{"compound": "LaCu4Al4", "space_group": "Cmcm, no. 63", "system": "treated as non-magnetic", "method": "DFT (r2SCAN)", "formation energy per atom [eV/atom]": -0.30}
{"compound": "IrSI", "space_group": "Pnma", "method": "r2SCAN+rVV10", "formation energy per atom [eV/atom]": -0.25}
{"compound": "BaPb", "space_group": "Cmcm, no. 63", "method": "DFT (r2SCAN)", "formation energy per atom [eV/atom]": -0.79, "observed": "formation enthalpy -150 kJ/mol"}
{"compound": "Ti2Se2S", "space_group": "Immm, no. 71", "method": "DFT (r2SCAN)", "formation energy per atom [eV/atom]": -1.38}
{"compound": "RuSbP", "space_group": "Pmn21", "method": "r2SCAN+rVV10", "formation energy per atom [eV/atom]": -0.44}
{"compound": "Ba2TiOF6", "space_group": "Cc, no. 9", "method": "DFT-PBEsol", "formation energy per atom [eV/atom]": -3.70}
{"compound": "C2H4B6O7", "space_group": "C2, no. 5", "method": "DFT-PBE", "formation energy per atom [eV/atom]": -1.41}
{"compound": "PdCl2", "space_group": "Imma", "method": "r2SCAN+rVV10", "formation energy per atom [eV/atom]": -0.64, "observed": "PdCl2 (phase not stated): formation enthalpy -41 kcal/mol, or -0.593 eV/atom (298 K)"}
{"compound": "La3Bi5O8Te4", "space_group": "Cm, no. 8", "method": "r2SCAN+D4", "formation energy per atom [eV/atom]": -1.88}
{"compound": "Cl2·H2O", "space_group": "P21", "method": "DFT (r2SCAN)", "formation energy per atom [eV/atom]": -0.64}
{"compound": "CrNbN", "space_group": "P4/nmm", "method": "DFT-PBE", "formation energy per atom [eV/atom]": -0.76}
{"compound": "Cs4RaNp3O12", "space_group": "Amm2, no. 38", "method": "r2SCAN+rVV10", "formation energy per atom [eV/atom]": -2.87}
{"compound": "Cs2PbSe2", "space_group": "C2/c, no. 15", "method": "DFT-PBE", "formation energy per atom [eV/atom]": -0.91}
{"compound": "Zr3Pt3Al2", "space_group": "P63/mcm", "method": "DFT (r2SCAN)", "formation energy per atom [eV/atom]": -1.09}
{"compound": "Sr2SbBr", "space_group": "R-3m", "method": "r2SCAN+rVV10", "formation energy per atom [eV/atom]": -1.70}
{"compound": "AcOBr", "space_group": "P4/nmm, no. 129", "method": "DFT (r2SCAN)", "formation energy per atom [eV/atom]": -3.31}